Task: estimate the HSE result for CaMn2F10 [C2].
Answer: maximum absolute site-projected moment within Mn spheres 2.42 Bohr magnetons

Q: What does HSE give for VIr2Zn [P4/mmm] (under biaxial strain of +2% in the (001) plane) (remark: doubtful)?
A: The E(ε) − E(0) is 11.18 meV/atom.